Simulation summary

[r2SCAN + spin-orbit coupling] orthorhombic HgCd2Te2Se (Cmc2_1, no. 36), holes in the valence band (remark: The undoped crystal's own electrons and holes change the coefficient by 10 μV/K or more up to 10¹⁸ per cm³ at 600 K and up to 10¹⁹ at 900 K, and the second set's often at heavier doping and lower temperature too. Those values, of which some even have their sign reversed, hang on the gap, and on giving electrons and holes the same relaxation time. r2SCAN usually makes a gap too narrow. HSE06 gives these bands a gap of 0.78 eV): maximum PF/τ at 300 K = 4.9 ×10¹⁰ W/(m K² s), maximum PF/τ at 600 K = 14 ×10¹⁰ W/(m K² s), maximum PF/τ at 900 K = 24 ×10¹⁰ W/(m K² s)
[r²SCAN] Ti6Be23 (Fm-3m): spectral reflectance R(λ) at 450 nm = 56 %, spectral reflectance R(λ) at 550 nm = 53 %, spectral reflectance R(λ) at 633 nm = 55 %, spectral reflectance R(λ) at 650 nm = 55 %
[r²SCAN] tetragonal YFe2Ga2C (P4/mmm, no. 123), La at the Y position (LaY), 1 in 4: substitution energy = 0.50 eV
[r²SCAN] triclinic YBO3 (P-1, no. 2): splitting of the top two valence bands = 0.18 eV